DFT results

Ta3Cr3C [Fd-3m, No. 227] by r²SCAN -> imaginary part of the interband dielectric function at 3 eV 19, imaginary part of the interband dielectric function at 5 eV 12
TbAl [Pbcm, No. 57] by r²SCAN -> imaginary part of the interband dielectric function at 0.5 eV 66, imaginary part of the interband dielectric function at 0.75 eV 48, imaginary part of the interband dielectric function at 1 eV 43, imaginary part of the interband dielectric function at 1.25 eV 32, imaginary part of the interband dielectric function at 1.5 eV 30, imaginary part of the interband dielectric function at 2 eV 20